Computed values

formula	space group	functional	result
monoclinic TmCuTeS	P2₁/c	r2SCAN	unit-cell volume (16 atoms) 338.7 Å³
hexagonal SmCoNi₃C	P6/mmm	PBE	unit-cell volume (Z = 2) 150.6 Å³; volume per atom 12.55 Å³